DFT results

Formula & Space group & Functional & Result \\
\hline
Zr$_{4}$Pt$_{3}$Be$_{2}$Si$_{3}$ & Pm & r2SCAN meta-GGA & volume of the conventional unit cell 188.6 Å³; number of atoms in the cell 12; volume per atom 15.72 Å³ \\
AlH3 & Cmcm & DFT (PBE) & volume of the conventional unit cell 479.1 Å³; number of formula units Z 12 \\
TiCd & P4/nmm & DFT (PBE) & volume of the conventional unit cell 76.20 Å³; number of atoms in the cell 4; volume per atom 19.05 Å³ \\
CSi$_{2}$O$_{6}$ & C2 & SevenNet-l3i5 (machine-learned potential) & volume of the conventional unit cell (Z = 2) 193.8 Å³ \\
CsTlSnF$_{6}$ & P3m1 & AM05 & volume of the conventional unit cell 185.4 Å³; number of formula units Z 1; volume per atom 20.60 Å³ \\
Ge$_{2}$SbGaTe$_{5}$ & P3m1 & rev-vdW-DF2 & volume of the conventional unit cell (Z = 1) 254.8 Å³ \\
Rh5Ni & P4/mmm & BEEF-vdW & volume of the conventional unit cell 82.59 Å³; number of atoms in the cell 6 \\
BeCl$_{2}$ & P$\bar{3}$m1 & PBE+D3(BJ) & volume of the conventional unit cell (3 atoms) 51.92 Å³; volume per atom 17.31 Å³ \\
CuBS2 & I-42d & DFT (PBEsol) & volume of the conventional unit cell (Z = 4) 220.2 Å³ \\
TiVMoSi$_{6}$ & P2 & DFT (PBEsol) & volume of the conventional unit cell (9 atoms) 118.5 Å³; volume per atom 13.17 Å³ \\
Sr4Mn3O9 & I4mm & r²SCAN+U & volume of the conventional unit cell 407.0 Å³; number of formula units Z 2 \\
SiSe$_{2}$ & C222$_{1}$ & r2SCAN meta-GGA & volume of the conventional unit cell (Z = 8) 689.6 Å³; volume per atom 28.73 Å³ \\
Cd$_{3}$BeS$_{2}$Te$_{2}$ & Pm & PET-OMat-S (machine-learned potential) & volume of the conventional unit cell (Z = 1) 220.6 Å³ \\
La8CuSn2 & C2/m & r2SCAN meta-GGA & volume of the conventional unit cell (22 atoms) 709.5 Å³ \\
CrGaAl2 & I4/mmm & r2SCAN meta-GGA & volume of the conventional unit cell 117.9 Å³; number of formula units Z 2 \\
orthorhombic OsB2 & Pmmn & PET-OMat-S (machine-learned potential) & volume of the conventional unit cell 55.76 Å³; number of atoms in the cell 6; volume per atom 9.293 Å³ \\